Computed values

[AMSET without the carriers' screening of phonons (r2SCAN's bands fitted to HSE06's, with spin-orbit coupling)] ordered Mg₀.₂₅Zn₀.₇₅Se [I4̄2m, #121]: electron mobility at 900 K (AMSET) = 68 cm² V⁻¹ s⁻¹, AMSET power factor at 900 K and optimal electron doping = 4.6 μW/(cm K²), thermoelectric power from AMSET for 10¹⁹ electrons/cm³ at 900 K = -212 uV/K, peak n-type ZT at 900 K with an assumed lattice thermal conductivity = 0.32, μe (AMSET, 900 K, second-best axis) = 66 cm² V⁻¹ s⁻¹, intrinsic electron–polar-phonon scattering rate at 900 K = 138.0 per ps